Computed values

Compound  Space group  Theory  Result
TcZn₄Zr₅  P4/mmm, tetragonal  r²SCAN  unit-cell volume (10 atoms) 182.7 Å³
Mg₃NSi  Pm3̄m, cubic  GGA-PBEsol  unit-cell volume 75.10 Å³; number of formula units Z 1
As₂InNaSr₂Te  C2/m, monoclinic  r²SCAN+rVV10  unit-cell volume 828.0 Å³; number of formula units Z 4
ClLi₂₀P₃S₂₃Si₃  Pm, monoclinic  r²SCAN  unit-cell volume (50 atoms) 975.0 Å³